r2SCAN meta-GGA gives Ag2In4La3(010) (C2/m) (Ag2In4La3-terminated, with Ag2In4La3 beneath) an out-of-plane displacement of outer indium atoms (positive away from the slab centre) of 0.13 angstrom, an out-of-plane displacement of outer lanthanum atoms (positive away from the slab centre) of -0.09 angstrom and an out-of-plane displacement of outer silver atoms (positive away from the slab centre) of -0.14 angstrom.

r2SCAN meta-GGA predicts that the (001) surface of Dy2Ni2Al (Immm) (ending in Dy over Ni2Al) has an out-of-plane displacement of outer dysprosium atoms (positive away from the slab centre) of -0.17 angstrom.

r2SCAN meta-GGA gives the (0001) surface of hcp Al (P63/mmc) (ending in Al over Al) an out-of-plane displacement of outer aluminum atoms (positive away from the slab centre) of 0.07 angstrom.

r2SCAN meta-GGA predicts that Ba2Bi2O5(10-1) (P21/c) (BaO-terminated, with Bi beneath) has an out-of-plane displacement of outer barium atoms (positive away from the slab centre) of -0.17 angstrom and an out-of-plane displacement of outer oxygen atoms (positive away from the slab centre) of -0.30 angstrom.

r²SCAN+rVV10 predicts that AsHgS3Tl(111) (Cmce) (terminated by S (out of TlS), with Hg, S, As (out of AsS), S (out of AsS), As (out of AsS), S, Hg, S (out of AsS), Tl, Tl (out of TlS) and S beneath) has an out-of-plane displacement of outer sulfur atoms (positive away from the slab centre) of 0.02 angstrom.

r2SCAN meta-GGA predicts that the (0001) surface of CaGaGe (P63/mmc) (ending in half a plane of Ca over Ge) has an out-of-plane displacement of outer calcium atoms (positive away from the slab centre) of -0.38 angstrom.

r2SCAN meta-GGA predicts that the (100) surface of Hf3Ge2 (P4/mbm) (ending in half a plane of Hf over Ge) has an out-of-plane displacement of outer hafnium atoms (positive away from the slab centre) of -0.16 angstrom.

r²SCAN+rVV10 predicts that the (310) surface of Na2AuBi (Cmcm) (ending in Na over Bi, Na and 2 Au) has an out-of-plane displacement of outer sodium atoms (positive away from the slab centre) of -0.38 angstrom.

r2SCAN meta-GGA gives the (110) surface of α-Cu2P2O7 (C2/c) (ending in 3 O over Cu) an out-of-plane displacement of outer oxygen atoms (positive away from the slab centre) of -0.02 angstrom.

r2SCAN meta-GGA gives yttrium ruthenate pyrochlore(110) (terminated by half a plane of O, with half a plane of YRu, half a plane of O and YRuO3 beneath) an out-of-plane displacement of outer oxygen atoms (positive away from the slab centre) of -0.13 angstrom.

r²SCAN+rVV10 gives the (100) surface of CrNbSe5 (P21/m) (ending in Se over Se and Se) an out-of-plane displacement of outer selenium atoms (positive away from the slab centre) of -0.06 angstrom.

r²SCAN+rVV10 gives CuGaHg2Te4(110) (I-42m) (terminated by half a plane of Hg2Te2, with CuGaTe2 beneath) an out-of-plane displacement of outer mercury atoms (positive away from the slab centre) of -0.78 angstrom and an out-of-plane displacement of outer tellurium atoms (positive away from the slab centre) of 0.12 angstrom.

r2SCAN meta-GGA gives lithium decahydrodecaborate(0001) (P6422) (terminated by 2 H, with Li beneath) an out-of-plane displacement of outer hydrogen atoms (positive away from the slab centre) of 0.04 angstrom.

r2SCAN meta-GGA gives the (10-14) surface of AgRuO3 (R-3) (ending in Ag over RuO) an out-of-plane displacement of outer silver atoms (positive away from the slab centre) of -0.55 angstrom.

r2SCAN meta-GGA predicts that Ag2CuS4Sb(001) (I-42m) (terminated by half a plane of Ag, with 2 S beneath) has an out-of-plane displacement of outer silver atoms (positive away from the slab centre) of -1.16 angstrom.

r2SCAN meta-GGA gives the (10-10) surface of Li5In4 (P-3m1) (ending in Li2In over LiIn2) an out-of-plane displacement of outer indium atoms (positive away from the slab centre) of -0.19 angstrom.